DFT-r2SCAN predicts that AuAg₁₄Pt [Amm2, No. 38] has a resistivity times mean free path along worst axis of 13.2 ×10⁻¹⁶ Ω m².
r²SCAN+rVV10 predicts that CrNbSe4S [P21/m] has a resistivity times mean free path along worst axis of 317 ×10⁻¹⁶ Ω m² and a spin polarisation of current of 22 %.
DFT-r2SCAN predicts that RuMoNb₃ [Cmcm, No. 63] has a resistivity times mean free path along worst axis of 17.0 ×10⁻¹⁶ Ω m².
DFT-r2SCAN gives Zn₈AuCa₃ [R3m, No. 160] a resistivity times mean free path along worst axis of 16.5 ×10⁻¹⁶ Ω m².
DFT-r2SCAN gives Mg3Ga8 [Immm] a resistivity times mean free path along worst axis of 31.7 ×10⁻¹⁶ Ω m².
DFT-r2SCAN predicts that HfPd6Zn [P4/mmm] has a resistivity times mean free path along worst axis of 15.5 ×10⁻¹⁶ Ω m².
DFT-r2SCAN predicts that Pd2Tl [Pnma] has a resistivity times mean free path along worst axis of 31.1 ×10⁻¹⁶ Ω m².
DFT-r2SCAN predicts that Zn₆Cu₆Y [Immm, No. 71] has a resistivity times mean free path along worst axis of 14.3 ×10⁻¹⁶ Ω m².